Calculated properties

Crystal & Space group & System & Functional & Bethe-Salpeter binding energy E_b of the first singlet exciton [eV] & Energy of the lowest singlet exciton relative to the lowest triplet [meV] \\
\hline
Li60O60Ta11V & C2/m, #12 & gap: HSE06 & the Bethe-Salpeter equation (on r²SCAN's bands) & 1.892 & 132.7 \\